* NaLuSb2O6 in R3: PBEsol (remark: doubtful: two programs disagree under PBEsol) cell volume V (hexagonal axes, 30 atoms) 415.4 Å³, volume per atom 13.85 Å³
* CsZnAlF<sub>6</sub> in Imma: PBE unit cell volume 547.6 Å³, number of formula units Z 4
* Ca<sub>2</sub>SnTe<sub>2</sub>Se in C2/m: HSE06 volume of the unit cell (24 atoms) 739.1 Å³, volume per atom 30.80 Å³
* B1 zirconium carbide: PBEsol cell volume V 102.0 Å³, number of formula units Z 4
* WO2 in P21/c: r2SCAN cell volume 120.3 Å³, number of atoms in the cell 12, volume per atom 10.03 Å³
* Rh2O3(II)-type ferric oxide: rigid-ion Morse (force field) volume of the unit cell 184.6 Å³, number of formula units Z 4
* rhombohedral graphite (carbon): r2SCAN+rVV10 cell volume V (hexagonal axes, 6 atoms) 52.44 Å³
* MgAuP in P6<sub>3</sub>/mmc: PET-OMat-S (machine-learned potential) unit cell volume (6 atoms) 112.0 Å³, volume per atom 18.66 Å³
* BaPbCl<sub>4</sub> in P4/mmm: optB88-vdW cell volume V 187.1 Å³, number of formula units Z 1
* Ti<sub>2</sub>VSi<sub>2</sub>Ge in Cmmm: PBEsol conventional cell volume 168.5 Å³, number of atoms in the cell 12, volume per atom 14.04 Å³
* BaSi<sub>6</sub>N<sub>8</sub> in Imm2: PBE conventional cell volume 366.6 Å³, number of formula units Z 2
* GaAl<sub>3</sub>N<sub>4</sub> in P-43m: PET-OMat-S (machine-learned potential) volume of the unit cell (8 atoms) 87.39 Å³
* KLaSrF6 in P3: r2SCAN (remark: doubtful) volume of the unit cell (Z = 1) 136.7 Å³
* HfZrO4 in Cmmm: r2SCAN volume of the unit cell (12 atoms) 152.5 Å³
* HfRh in Cmcm: r2SCAN unit cell volume 140.3 Å³, number of atoms in the cell 8
* Na3Os4O12 in Im-3: r2SCAN+rVV10 volume of the unit cell (Z = 2) 425.6 Å³
* IrSn in R-3m: MACE-MPA-0 (machine-learned potential) cell volume (hexagonal axes, 6 atoms) 108.3 Å³
* Au<sub>2</sub>PbGeSe<sub>4</sub> in I-4: PBE conventional cell volume (16 atoms) 464.9 Å³
* Li<sub>3</sub>SbO<sub>4</sub> (lithium orthoantimonate) in P2/c: r2SCAN volume of the unit cell 150.7 Å³, number of atoms in the cell 16
* Ti<sub>5</sub>MoSi<sub>4</sub> in P4/m: r2SCAN unit cell volume (10 atoms) 149.2 Å³
* UMn<sub>2</sub> in Cmcm: r2SCAN unit cell volume 334.0 Å³, number of formula units Z 8
* Zr<sub>2</sub>InC in R3m: PBEsol cell volume V (hexagonal axes, Z = 3) 214.9 Å³
* AlB5N5P in P3m1: rVV10 volume of the conventional unit cell 122.8 Å³, number of formula units Z 1, volume per atom 10.23 Å³
* F (fluorine) in Pbca: rVV10 volume of the conventional unit cell (16 atoms) 224.7 Å³, volume per atom 14.04 Å³
* Ag<sub>2</sub>HgGeSeS<sub>3</sub> in Pc: r2SCAN unit cell volume 382.7 Å³, number of atoms in the cell 16
* KTiF5 in Immm: BLYP+U volume of the unit cell (Z = 2) 271.2 Å³
* MgSnSbBi in R3m: LDA unit cell volume (hexagonal axes, Z = 3) 414.9 Å³
* Zn4MnTe5 in I-4: r2SCAN+rVV10 volume of the conventional unit cell 574.0 Å³, number of atoms in the cell 20, volume per atom 28.70 Å³
* cotunnite-type SrH2 in Pnma: rev-vdW-DF2 cell volume (12 atoms) 175.4 Å³
* Fe<sub>6</sub>GaGe in Fm-3m: r2SCAN unit cell volume 388.3 Å³, number of atoms in the cell 32, volume per atom 12.13 Å³
* YSc6GaN8 in Pmm2: MACE-MPA-0 (machine-learned potential) unit cell volume (Z = 1) 187.9 Å³
* CaIn<sub>2</sub> in R-3m: r2SCAN volume of the conventional unit cell (hexagonal axes) 266.7 Å³, number of formula units Z 3, volume per atom 29.63 Å³